First-principles data

crystal & space group & functional & result & observed \\
\hline
Zr2SnC MAX phase & P63/mmc & GGA-PBEsol & mean linear thermal expansion at 300 K in the full quasi-harmonic approximation by PBEsol 7.6 10⁻⁶/K; share of the other modes' expansion at 300 K that stiffening modes cancel, by PBEsol 0.0 %; mismatch with 8 × 10⁻⁶/K of the mean linear thermal expansion from 300 to 1000 K by PBEsol 0.2 10⁻⁶/K & linear thermal expansion coefficient 8.3 10⁻⁶/K (211 MAX phase, polycrystal, dilatometry) \\
LaB₂C₄ & Pmma & GGA-PBEsol & mean linear thermal expansion at 300 K in the full quasi-harmonic approximation by PBEsol 4.6 10⁻⁶/K; share of the other modes' expansion at 300 K that stiffening modes cancel, by PBEsol 0.0 % & - \\
ScSiB & I4₁md & PBEsol, fully quasi-harmonic & mean linear thermal expansion at 300 K in the full quasi-harmonic approximation by PBEsol 7.9 10⁻⁶/K & - \\
titanium aluminum boride (Ti₂AlB₂) & P-6m2 & PBEsol, fully quasi-harmonic & mean linear thermal expansion at 300 K in the full quasi-harmonic approximation by PBEsol 6.5 10⁻⁶/K & - \\
intermetallic Tm₄IrHg₃ & P4/mmm & GGA-PBEsol & mean linear thermal expansion at 300 K in the full quasi-harmonic approximation by PBEsol 17.2 10⁻⁶/K; share of the positive part of the expansion at 300 K that modes with a negative Grüneisen parameter cancel, by PBEsol 0.0 % & - \\
PaTaMo2 & Fm-3m & PBEsol, fully quasi-harmonic & mean linear thermal expansion at 300 K in the full quasi-harmonic approximation by PBEsol 8.2 10⁻⁶/K & - \\
intermetallic CaPdTl & P-62m & PBEsol, fully quasi-harmonic & mean linear thermal expansion at 300 K in the full quasi-harmonic approximation by PBEsol 19.8 10⁻⁶/K & - \\
LaB2C2 & P4/mbm & GGA-PBEsol & mean linear thermal expansion at 300 K in the full quasi-harmonic approximation by PBEsol 5.3 10⁻⁶/K; share of the other modes' expansion at 300 K that stiffening modes cancel, by PBEsol 1 % & - \\
CsCl-type TmCd & - & GGA-PBEsol & mean linear thermal expansion at 300 K in the full quasi-harmonic approximation by PBEsol 12.5 10⁻⁶/K; share of the other modes' expansion at 300 K that stiffening modes cancel, by PBEsol 1 %; absolute value of the change of pressure for each kelvin at fixed volume and 300 K by PBEsol 2.38 MPa/K & - \\
SrTaN2 & R-3m & GGA-PBEsol & mean linear thermal expansion at 300 K in the full quasi-harmonic approximation by PBEsol 10.7 10⁻⁶/K; share of the other modes' expansion at 300 K that stiffening modes cancel, by PBEsol 0.0 % & - \\
lutetium copper germanide (LuCuGe) & P6₃mc & GGA-PBEsol & mean linear thermal expansion at 300 K in the full quasi-harmonic approximation by PBEsol 14.5 10⁻⁶/K; share of the other modes' expansion at 300 K that stiffening modes cancel, by PBEsol 0.0 % & - \\
AuAl9 & Cmcm & GGA-PBEsol & mean linear thermal expansion at 300 K in the full quasi-harmonic approximation by PBEsol 19.3 10⁻⁶/K; share of the other modes' expansion at 300 K that stiffening modes cancel, by PBEsol 0.0 %; mismatch with 21 × 10⁻⁶/K of the mean linear thermal expansion at 300 K by PBEsol 3.5 10⁻⁶/K & - \\